Crystal; Theory; Shortest distance across [Å]; Interface dipole [eV]
anti-ThCr2Si2-type Gd₂BiO₂ (001)/cubic AlSb (100); r2SCAN+rVV10; 3.11; 0.0678